Computed values

r2SCAN+U predicts that FrMgCoF<sub>6</sub> (Imma, No. 74) has an antiferromagnetic ordering temperature of 30 K, a mean-field critical temperature of 101 K, a Weiss temperature of -100 K, a bandwidth of the spin-wave dispersion of 13 meV, a maximum magnon velocity of 7.1 km/s and a minimum magnon velocity v<sub>min</sub> of 1.6 km/s.
r2SCAN+U gives MgMnP<sub>2</sub>O<sub>7</sub> (P-1, No. 2) an antiferromagnetic ordering temperature of 3.5 K, a mean-field critical temperature of 6.1 K, a Weiss temperature of -8.5 K, a bandwidth of the spin-wave dispersion of 0.72 meV, a maximum magnon velocity of 0.44 km/s and a minimum magnon velocity v<sub>min</sub> of 0.09 km/s.
DFT (r2SCAN) predicts that rhombohedral LaFeO<sub>3</sub> (R-3c, No. 167) has an antiferromagnetic ordering temperature of 689 K, a mean-field critical temperature of 930 K, a Weiss temperature of -854 K, a bandwidth of the spin-wave dispersion of 107 meV and a maximum magnon velocity of 38 km/s. Experimentally, LaFeO3 (Pnma) has a Néel temperature of 750 K (thermomagnetic analysis) and a Curie-Weiss temperature of -2000 K (very approximate, Curie-Weiss law poorly obeyed).
DFT (r2SCAN) gives BaFeRhAs<sub>2</sub> (I-4m2, No. 119) an antiferromagnetic ordering temperature of 254 K, a mean-field critical temperature of 539 K, a Weiss temperature of -770 K, a bandwidth of the spin-wave dispersion of 112 meV and a maximum magnon velocity of 60 km/s.
r2SCAN+U+rVV10 predicts that NaTl<sub>3</sub>Fe<sub>2</sub>Cl<sub>8</sub> (C2, No. 5) has an antiferromagnetic ordering temperature of 4.1 K, a mean-field critical temperature of 8.0 K, a Weiss temperature of -9.9 K, a bandwidth of the spin-wave dispersion of 1.1 meV, a maximum magnon velocity of 0.64 km/s and a minimum magnon velocity v<sub>min</sub> of 0.17 km/s.
DFT (r2SCAN) gives Bi2MnGeS6 (R3) an antiferromagnetic ordering temperature of 62 K, a mean-field critical temperature of 122 K, a Weiss temperature of -257 K, a bandwidth of the spin-wave dispersion of 22 meV, a maximum magnon velocity of 16 km/s and a minimum magnon velocity v<sub>min</sub> of 5.3 km/s.
r2SCAN+U predicts that FeGaF5 (Immm) has an antiferromagnetic ordering temperature of 0.98 K, a mean-field critical temperature of 7.7 K, a Weiss temperature of -12 K, a bandwidth of the spin-wave dispersion of 1.2 meV and a maximum magnon velocity of 0.63 km/s.
r2SCAN+U predicts that CrVAsO6 (P42nm) has an antiferromagnetic ordering temperature of 91 K, a mean-field critical temperature of 179 K, a Weiss temperature of -34 K, a bandwidth of the spin-wave dispersion of 91 meV, a maximum magnon velocity of 11 km/s and a minimum magnon velocity v<sub>min</sub> of 6.6 km/s.